Computed values

formula & symmetry & method & remark & result \\
\hline
CrCu3 & Pmmn & DFT (LDA) & not the ground state & net moment 3.36 μB/formula unit \\
KGe$_3$P$_3$ & Pmc2$_1$, orthorhombic & r²SCAN+rVV10 & - & net moment per formula unit 0.00 μB \\
Hf$_5$V$_2$O$_{13}$ & Cm, monoclinic & DFT-PBE & - & magnetic moment 0.27 μB per formula unit \\
LaFeRhSi$_2$ & P4/nmm, tetragonal & DFT-r2SCAN & - & net magnetic moment 0.00 μB per formula unit \\